At the r2SCAN level, Al3CaRh2 (space group Cmcm) shows an electrons per atom (filled shells, Rh 4d) of 8.6, a band centre from the Fermi level (filled shells, Rh 4d) of -2.88 eV, an electrons per atom (filled shells, Al 3p) of 2.2 and a band centre from the Fermi level (filled shells, Al 3p) of -3.17 eV.

At the r2SCAN level, CsH5HgRb2 (space group I4/mcm) shows an electrons per atom (filled shells, H 1s) of 1.5 and a band centre from the valence band top (filled shells, H 1s) of -1.91 eV.

According to r2SCAN, CGdRh3 (space group Pm-3m) has an electrons per atom (filled shells, C 2p) of 3.1 and a band centre from the Fermi level (filled shells, C 2p) of -5.87 eV.

According to r2SCAN+rVV10, C18H26N2O14S2 (space group P-1) has an electrons per atom (filled shells, C 2p) of 2.7, a band centre from the valence band top (filled shells, C 2p) of -5.18 eV, an electrons per atom (filled shells, H 1s) of 0.6, a band centre from the valence band top (filled shells, H 1s) of -6.42 eV, an electrons per atom (filled shells, O 2p) of 4.8 and a band centre from the valence band top (filled shells, O 2p) of -3.92 eV.

At the r2SCAN level, BeCsN3U (space group P2_1/m) shows an electrons per atom (filled shells, Cs 5p) of 5.9, a band centre from the valence band top (filled shells, Cs 5p) of -8.47 eV, an electrons per atom (filled shells, U 6d) of 2.0, a band centre from the valence band top (filled shells, U 6d) of -3.01 eV, an electrons per atom (filled shells, U 5f) of 2.6 and a band centre from the valence band top (filled shells, U 5f) of -1.41 eV.

According to r2SCAN, MgNYZr2 (space group P4/mmm) has an electrons per atom (filled shells, Y 4d) of 2.3, a band centre from the Fermi level (filled shells, Y 4d) of -1.68 eV, an electrons per atom (filled shells, Zr 4d) of 3.0, a band centre from the Fermi level (filled shells, Zr 4d) of -1.67 eV, an electrons per atom (filled shells, N 2p) of 4.1 and a band centre from the Fermi level (filled shells, N 2p) of -4.48 eV.

According to r2SCAN, ScZr3 (space group Pmmn) has an electrons per atom (filled shells, Sc 3d) of 1.8, a band centre from the Fermi level (filled shells, Sc 3d) of -1.17 eV, an electrons per atom (filled shells, Zr 4d) of 3.1 and a band centre from the Fermi level (filled shells, Zr 4d) of -1.26 eV.

According to r2SCAN+rVV10, Br2Cl4OsTl2 (space group C2/m) has an electrons per atom (filled shells, Tl 6s) of 2.0, a band centre from the valence band top (filled shells, Tl 6s) of -4.19 eV, an electrons per atom (filled shells, Tl 6p) of 0.8, an electrons per atom (filled shells, Os 5d) of 6.1, a band centre from the valence band top (filled shells, Os 5d) of -3.51 eV and an electrons per atom (filled shells, Br 4p) of 5.2.